Calculated properties

Within r2SCAN+rVV10, Eu-151 Moessbauer spectrometry of hexagonal In2EuAs2 (P63/mmc) is found to have a δ(Eu) relative to EuF3 of -11.0 mm/s, a Eu quadrupole interaction eQV_zz of 3.63 mm/s, a zz component of the Eu electric-field-gradient tensor in its principal axis system of 2.89 ×10²¹ V/m² and a ηQ(Eu) of 0.00.
The 151Eu Mössbauer spectrum of EuGa3(BO3)4 (C2) was studied in r²SCAN, where its δ(Eu) relative to EuF3 equals 0.8 mm/s.
Within r²SCAN, Eu-151 Moessbauer spectrometry of cubic Be13Eu (Fm-3c) is found to have a δ(Eu) relative to EuF3 of -4.9 mm/s and a Eu quadrupole interaction eQV_zz of 0.00 mm/s.
Within r²SCAN, Eu-151 Moessbauer spectrometry of orthorhombic Cr2EuB6 (Immm) is found to have a δ(Eu) relative to EuF3 of -5.2 mm/s, a Eu quadrupole interaction eQV_zz of -13.31 mm/s, a zz component of the Eu electric-field-gradient tensor in its principal axis system of -10.6 ×10²¹ V/m² and a ηQ(Eu) of 0.92.